{"formula": "B1 HfN", "xc": "r2SCAN", "unit-cell volume [Å³]": 91.81, "number of formula units Z": 4, "volume per atom [Å³]": 11.48}
{"formula": "ZrTa3Si2", "sg": "Fmm2, #42", "xc": "HSE06", "unit-cell volume [Å³]": 400.2, "number of atoms in the cell": 24}